Calculated properties

film of GaP (110) (F-43m) on NdNbO4 (010) (C2/c) by r2SCAN+rVV10 with HSE06 band edges (remark: 4f levels left out) => VBO (film − the substrate) 3.28 eV, CBO (film − the substrate) 0.31 eV
Ca5 Cu1 O6 [C2/m] by r2SCAN => density-of-states mass of conduction electrons 16 m₀, Nc at room temperature 1.6e+21 cm⁻³, energy separation to the next conduction band of the same spin 2.92 eV, mh 11 m₀, hole density-of-states effective mass 11 m₀, effective DOS Nv (T = 300 K) 9.7e+20 cm⁻³
3R-MoSe2 [R3m], Mo on Se's site, site 3a at 0 0 0.42 by r2SCAN+rVV10 with HSE06 band edges => spectral width of the emission at room temperature (e⁻ capture, initial q = 0) 0.18 eV
Ac1 Ba3 Sb3 [Cc] by r2SCAN+rVV10 => average Bader volume per Ba atom 30.0 Å^3, average Bader volume per Ac atom 30.2 Å^3, average Bader volume per Sb atom 52.3 Å^3
LaAgO2 [R-3m] by HSE06 => calculated energy gap 4.23 eV
Ca3 In1 Ni3 [Cmcm] by r2SCAN => ρλ figure of merit along the worst transport axis 29.1 ×10⁻¹⁶ Ω m²
C1 Fe2 La2 Sn2 [C2/m] by r2SCAN => Néel temperature 314 K, MFA critical temperature Tc 1040 K, TCW -1180 K, spin wave (SW) bandwidth WSW 285 meV, maximum spin-wave velocity 100 km s⁻¹, lowest magnon velocity 53 km s⁻¹
crystalline Ta3Ru/amorphous HfO2, with 4.5 interfacial O atoms per nm² by r2SCAN with HSE06 band edges (remark: a learned potential made the glass; doubtful) => p-type barrier height 3.807 eV
Ti2CN [I41/amd] by r2SCAN => lattice constant a 4.272 Å, cell length c 8.579 Å, theoretical density 5.164 g cm⁻³, mean nearest-neighbor separation 2.126 Å
Cl1 Cs1 F8 H2 [P-1] by r2SCAN => energy separation between the two highest valence bands 1.37 eV
H2 O4 Tb1 Tm1 [Pm] by r2SCAN => energy separation between the two highest valence bands 0.38 eV
Al3 Cu2 Pd1 [P4/mmm] by SevenNet-l3i5 (machine-learned potential) => formation energy from the elements -0.43 eV per atom
Eu1 N3 Np1 [Imma] by r2SCAN => m(Eu) 6.31 μB, m(Np) 0.95 μB
Ir2 O1 Y6 [C2/m] by r2SCAN, with independent particles => k (film, λ = 365 nm) 2.17, thin-film refractive index (n) at λ = 365 nm 2.23
Ba6TeSe3S2 [C2/m], electrons by r2SCAN + SOC => thermopower S with 1e+18 carriers/cm³ at 600 K -588 uV/K, thermopower S with 1e+19 carriers/cm³ at 600 K -391 uV/K, thermopower S with 1e+20 carriers/cm³ at 600 K -201 uV/K, thermopower S with 1e+21 carriers/cm³ at 600 K -60 uV/K
In1 Mo1 O4 [C2/c], at 300 K by r2SCAN+U => cubic anharmonic force as a percentage of the harmonic force at classical thermal displacements 14, percent of heat-carrying phonon scattering due to four-phonon processes 11, percentage of κ_lat carried by phonon coherences 9
Fe4 Zn5 [I4/mmm] by PBEsol => ρa(300 K) 11 micro-ohm cm, resistivity parallel to c at room temperature 9.7 micro-ohm cm
Br2 C1 Eu2 N2 [C2/m] by r2SCAN => hole effective mass at 2° from the a axis 8.8 m₀, hole effective mass along [010] 26 m₀
Al2 Cu3 Ru1 [Cmmm] by PBEsol => lowest zone-center optical phonon frequency (negative if imaginary) 131.8 cm-1
bilayer with BiOCl on top of WSTe by r2SCAN+rVV10 (remark: unreliable, as it has next to no gap) => interface binding energy 14.3 meV/Å^2, d_interlayer 3.60 Å, interface dipole barrier 0.0994 eV
Br1 F1 I1 U1 [R3m] by r2SCAN+rVV10 => electron occupation of the 4p subshell per bromine atom 5.3, Br 4p-band center vs. VBM (occupied states) -4.25 eV, electron occupation of the 2p subshell per fluorine atom 5.4, F 2p-band center vs. VBM (occupied states) -7.45 eV
Al1 Mg30 Mn1 O32 [P4/mmm] by r2SCAN+U => principal EFG component Vzz at the Mn site 9.53 ×10²¹ V/m², asymmetry parameter η of the Mn EFG tensor 0.93, modulus of the manganese nuclear quadrupole coupling e²Qq/h 76.1 MHz, highest-frequency Mn NQR line 20.3 MHz, principal EFG component Vzz at the Al site -3.34 ×10²¹ V/m², asymmetry parameter η of the Al EFG tensor 0.01
C1 Ge2 Pb2 Ta1 [I-4m2] by r2SCAN => V/N 23.0 Å^3/atom
Rh3 Sc1 Sn2 [P-3m1] by r2SCAN (remark: elastically unstable) => theoretical density 9.79 g cm⁻³